Calculated properties

crystal; symmetry; theory; result
ZrHg₃; Pm3̄m; PBE; "unit cell volume 88.41 Å³; number of formula units Z 1"
WSi2; C2/c; r²SCAN; "unit cell volume 321.4 Å³; number of formula units Z 8"
In₂Al₃As₅; R3m; PBE; "unit cell volume (hexagonal axes) 773.3 Å³; number of formula units Z 3"
promethium oxide (Pm₂O₃); C2/m; r²SCAN; unit cell volume (30 atoms) 458.7 Å³